DFT results

Sr8Pd3Pt2 (space group Cmmm)
functional: DFT-r2SCAN
calculated band-gap energy (incl. SOC): 0.00 eV

Na2Ga2Te3 (space group C2/m)
functional: r2SCAN+rVV10
principal EFG component Vzz at the Ga site: -7.64 ×10²¹ V/m²
Ga quadrupolar asymmetry parameter ηQ: 0.00
magnitude of CQ(Ga): 31.6 MHz
highest Ga NQR frequency: 15.8 MHz